First-principles data

formula & symmetry & method & calculated minimum direct band gap [eV] \\
\hline
Mg2ZrSiO6 & R3 & RS-DDH & 7.303 \\